ScNi3B2 [Imma] | r2SCAN | elastic tensor component C44: 115 GPa | elastic tensor component C55: 143 GPa | elastic tensor component C66: 90.9 GPa
ZnTi6N4 [Cmcm] | r2SCAN | Vzz at the Zn nucleus: 2.62 ×10²¹ V/m² | zinc electric field gradient (EFG) asymmetry parameter: 0.00 | Zn NQCC (absolute value): 7.74 MHz | highest Zn NQR frequency: 2.32 MHz
C14H16Ag2F6N6O8S2 [C2/m] | r2SCAN+rVV10 | average electron effective mass: 4.40 m₀
2D heterostructure Mo0.25W0.75Se2/SnSe2 | r2SCAN+rVV10 | Eb: 15.11 meV Å⁻² | vdW gap width: 3.512 Å | interface dipole: -0.021 eV
CeCdBr6 [C2/m] | HSE06 | calculated band gap energy Eg of the free-standing monolayer: 2.32 eV
C14H15NO4 [P-1] | r2SCAN+rVV10 | energy above the convex hull: 153 meV per atom | cohesive energy Ec: 4.99 eV/atom | density: 1.53 g/cm3
indium monotelluride (InTe) [R3m], at T = 300 K | r2SCAN+rVV10 | a-axis lattice thermal conductivity of a single 100 nm grain: 3.8 W m-1 K-1 | b-axis lattice thermal conductivity of a single 100 nm grain: 3.8 W m-1 K-1 | lattice thermal conductivity along the c axis within a single 100 nm grain: 0.69 W m-1 K-1
cubic double perovskite strontium aluminum niobate, p-type conduction | HSE06 with spin–orbit coupling | thermopower S with 1e+18 carriers/cm³ at 300 K: 705 μV/K | thermopower S with 1e+19 carriers/cm³ at 300 K: 507 μV/K | thermopower S with 1e+20 carriers/cm³ at 300 K: 313 μV/K | thermopower S with 1e+21 carriers/cm³ at 300 K: 141 μV/K
Cs3LiMoWO8 [P3m1] | HSE06+BSE | ground-state direct-exciton binding energy: 2.617 eV | photon energy of the first optically allowed exciton resonance: 4.254 eV | index of refraction n at a wavelength of 589 nm accounting for electron-hole attraction: 1.760
CaNiIn2 [Cmcm] | r2SCAN | shear modulus G: 34.7 GPa | elastic modulus (E): 88.2 GPa | Poisson ratio (ν): 0.27 | density: 6.40 g/cm3 | modulus of hydrostatic compression: 62.3 GPa | elastic anisotropy (universal index): 0.50
Rb2Se3 (010) [Cmc2_1]/Si (110) [Fd-3m] interface, lattice match 3 | r2SCAN+rVV10 with HSE06 band edges | valence band step from Si to Rb2Se3: -1.07 eV | conduction band step from Si to Rb2Se3: -0.638 eV
K4AuBr3 [Cmmm] | r2SCAN+rVV10 | VB1–VB2 splitting: 0.89 eV